DFT-PBEsol gives Ba₃W₂N₆ [I4/mmm] a unit-cell volume (22 atoms) of 358.1 Å³ and a volume per atom of 16.28 Å³.

TM predicts that Nb [Fd-3m] has a unit-cell volume of 444.7 Å³ and a number of atoms in the cell of 24.

DFT (r2SCAN) predicts that ordered NiSn₀.₅Si₀.₅ [Pbcm] has a unit-cell volume (16 atoms) of 229.8 Å³ and a volume per atom of 14.36 Å³.

PET-OMat-S (machine-learned potential) predicts that HfTi₂Pt₄Sb₄ [Ama2] has a unit-cell volume (44 atoms) of 979.6 Å³ and a volume per atom of 22.26 Å³.

hybrid DFT (HSE06) predicts that Be2SnSiAs4 [I-4] has a unit-cell volume (16 atoms) of 327.1 Å³.

DFT (r2SCAN) predicts that Sc₂ZrN [P6₃/mmc] has a unit-cell volume of 142.5 Å³ and a number of formula units Z of 2.

r2SCAN+D3 gives MnI2 [P-3m1] (remark: D3 may have made this false) a unit-cell volume of 100.6 Å³ and a number of atoms in the cell of 3.

r2SCAN+U gives CeTiV₂O₆ [P1] a unit-cell volume (10 atoms) of 116.5 Å³ and a volume per atom of 11.65 Å³.

r2SCAN+rVV10 predicts that In3NbS6 [P1] has a unit-cell volume (80 atoms) of 1784 Å³ and a volume per atom of 22.30 Å³.

DFT (r2SCAN) gives RhVO₄ [Cmcm] a unit-cell volume of 288.2 Å³ and a number of atoms in the cell of 24.

MACE-MPA-0 (machine-learned potential) gives BaTiTe₃ [P6₃/mmc] a unit-cell volume of 318.4 Å³ and a number of atoms in the cell of 10.

vdW-DF-cx predicts that BeMg₃S₂Se₂ [R3m] has a unit-cell volume (hexagonal axes) of 533.8 Å³ and a number of formula units Z of 3.

r2SCAN+rVV10 predicts that Ba2Y9P8 [R-3m] has a unit-cell volume (hexagonal axes) of 1529 Å³ and a number of atoms in the cell of 57.

PET-MAD-S 1.6 (machine-learned potential) predicts that Zr₂As₃Se [P4mm] has a unit-cell volume of 117.1 Å³, a number of formula units Z of 1 and a volume per atom of 19.52 Å³.

SevenNet-0 (machine-learned potential) gives MgScYO4 [Aem2] a unit-cell volume of 345.9 Å³ and a number of atoms in the cell of 28.

r2SCAN+rVV10 predicts that C14H15NO6 [P-1] has a unit-cell volume of 666.7 Å³ and a number of formula units Z of 2.

r2SCAN+rVV10 gives CuAuSeO4 [Imma] a unit-cell volume (28 atoms) of 339.4 Å³.

r2SCAN+D4 gives Pa₂Mo₂O₁₁ [R3̄m] a unit-cell volume (hexagonal axes, 45 atoms) of 810.9 Å³.

DFT (r2SCAN) predicts that scheelite LuNbO4 [I41/a] has a unit-cell volume of 285.1 Å³ and a number of formula units Z of 4.

DFT (r2SCAN) gives ScTaMgAs [Pmmn] a unit-cell volume (8 atoms) of 165.4 Å³.

hybrid DFT (HSE06) predicts that AgScSe₂ [I4̄2d] has a unit-cell volume of 447.4 Å³ and a number of formula units Z of 4.

r2SCAN+SOC gives Ta₃Ir₄Cu [Pmmm] a unit-cell volume of 121.3 Å³ and a number of atoms in the cell of 8.

PET-MAD-S 1.6+D3(BJ) (machine-learned potential) predicts that In₂Al₃N₅ [R3m] has a unit-cell volume (hexagonal axes) of 368.5 Å³ and a number of formula units Z of 3.

DFT-PBE gives ThMn₂Ni₂Cu [P6/mmm] a unit-cell volume (Z = 3) of 275.2 Å³.